| compound | symmetry | functional | remark | result |
|---|---|---|---|---|
| NiCuSi2 | Cmm2 | r²SCAN | - | unit-cell volume (104 atoms) 1299 Å³ |
| Fe2Ni3Zn | Cmmm | r²SCAN | - | volume of the unit cell 138.2 Å³; number of formula units Z 2 |
| ZrSiS4 | Cmmm | SevenNet-l3i5 (machine-learned potential) | - | volume of the conventional unit cell (12 atoms) 246.8 Å³ |
| Ba2SnPbO6 | I4/m | SevenNet-l3i5 (machine-learned potential) | - | unit-cell volume (20 atoms) 312.2 Å³ |
| Mg2Sc2Ni | Fmmm | HSE06 | doubtful: the k-mesh, or the interpolation on it, may be too coarse | conventional cell volume 408.4 Å³; number of formula units Z 4 |
| Ti2MoCo | P4/mmm | MS-PBEl | - | volume of the unit cell (4 atoms) 58.25 Å³ |
| NbH | I4/mmm | PET-MAD-S 1.6 (machine-learned potential) | - | volume of the conventional unit cell 40.39 Å³; number of formula units Z 2; volume per atom 10.10 Å³ |
| Mg7Ga3 | C2/m | r²SCAN | - | volume of the unit cell 399.6 Å³; number of formula units Z 2 |
| MgAl2As2 | R-3m | r²SCAN | - | conventional cell volume (hexagonal axes) 321.1 Å³; number of atoms in the cell 15 |
| T′-La2CuO4 | I4/mmm | r²SCAN | - | volume of the unit cell 201.2 Å³; number of formula units Z 2 |
| K2FeCl2F2 | C2/m | r2SCAN+U | - | unit cell volume (14 atoms) 292.9 Å³ |
| rocksalt LiH | - | PET-OMat-S (machine-learned potential) | - | unit cell volume 63.83 Å³; number of atoms in the cell 8 |
| LiSbP2Se6 | Pc | r2SCANh | - | cell volume (Z = 2) 505.4 Å³ |
| bcc Be | - | r²SCAN | - | conventional cell volume (2 atoms) 15.62 Å³ |
| Y3Ni2Ag | P4/mmm | HSE06 | - | cell volume (Z = 1) 124.8 Å³ |
| Be4TiN4 | P2/c | r²SCAN | - | volume of the unit cell 141.7 Å³; number of formula units Z 2; volume per atom 7.870 Å³ |
| La3Si2 | P4/mbm | BLYP | - | unit-cell volume (10 atoms) 296.4 Å³; volume per atom 29.64 Å³ |
| Ra2TeSe | R-3m | r2SCAN+rVV10 | - | cell volume (hexagonal axes) 517.4 Å³; number of formula units Z 3; volume per atom 43.12 Å³ |
| YInPb2O7 | Imma | HSE06 | - | unit cell volume (44 atoms) 586.9 Å³; volume per atom 13.34 Å³ |
| In4O5Te | C2/m | MACE-MPA-0 (machine-learned potential) | - | unit-cell volume 363.5 Å³; number of formula units Z 2 |
| Mg5TiIr6 | Immm | r²SCAN | - | cell volume (Z = 2) 352.6 Å³ |
| Fe3Al2 | I4 | PBEsol | - | cell volume V 357.0 Å³; number of formula units Z 6 |
| BeY2As2Te | P-6m2 | SevenNet-l3i5 (machine-learned potential) | - | unit cell volume 174.8 Å³; number of formula units Z 1; volume per atom 29.13 Å³ |
| ZrNb2O7 | Pa-3 | HSE06 | - | unit-cell volume 786.0 Å³; number of formula units Z 4 |